DFT results

Within DD-r2SCANH with spin-orbit coupling, ZnBe<sub>2</sub>Te<sub>3</sub> (zinc beryllium telluride) (Cc) is found to have a calculated E<sub>g</sub> of 2.8 eV.
SnPo (R3m) was studied in r2SCAN+rVV10 (remark: without spin-orbit coupling), where its calculated E<sub>g</sub> equals 0.1 eV.
Within r2SCANh, brannerite-type cadmium metavanadate (C2/m) is found to have a calculated E<sub>g</sub> of 3.5 eV.
Ac2GaN3 (P21/c) was studied in hybrid DFT (HSE06), where its calculated E<sub>g</sub> equals 2.5 eV.
Within hybrid DFT (HSE06), Rb₃La₃US₈ (R3̄m) is found to have a calculated E<sub>g</sub> of 2.6 eV.
Within DD-r2SCANH with spin-orbit coupling, ZnAl2SiN4 (Pc) is found to have a calculated E<sub>g</sub> of 5.9 eV.
the (11-20) Al<sub>2</sub>Ga<sub>2</sub>N<sub>3</sub>P surface (R3m) (8.2-Å-thick slab) was studied in DFT-PBEsol, where its calculated E<sub>g</sub> equals 0.6 eV.
Within DFT (r2SCAN), the Na-Li-Mg-Sn compound NaLiMgSn (F-43m) is found to have a calculated E<sub>g</sub> of 0.1 eV.
ReO3-type scandium trifluoride was studied in GW (G0W0@r2SCAN), where its calculated E<sub>g</sub> equals 11.7 eV.
Within hybrid DFT (HSE06), Sr<sub>3</sub>PbBr<sub>8</sub> (strontium lead bromide) (C222) is found to have a calculated E<sub>g</sub> of 4.9 eV.
Within DFT (r2SCAN), the Ti-Zn-Ga compound Ti<sub>4</sub>Zn<sub>3</sub>Ga (Pmmm) is found to have a calculated E<sub>g</sub> of 0.0 eV.
CsTiSnCl<sub>6</sub> (cesium titanium tin chloride) (C2) was studied in hybrid DFT (HSE06), where its calculated E<sub>g</sub> equals 2.8 eV.
the Mg-Au-Cu compound Mg<sub>2</sub>AuCu<sub>3</sub> (R-3m) was studied in LDA (VWN), where its calculated E<sub>g</sub> equals 0.0 eV.
Within hybrid DFT (HSE06), zirconium oxysulfate (ZrO(SO<sub>4</sub>)) (Pnma) is found to have a calculated E<sub>g</sub> of 5.4 eV.
Ba<sub>2</sub>TiPdO<sub>6</sub> (barium titanium palladium oxide) (Fm-3m) (keeping the Ba<sub>2</sub>ZrPdO<sub>6</sub> lattice) was studied in DD-RSH-CAM, where its calculated E<sub>g</sub> equals 2.1 eV.
Within hybrid DFT (HSE06), BiSnF<sub>5</sub> (bismuth tin fluoride) (C2/c) is found to have a calculated E<sub>g</sub> of 4.2 eV.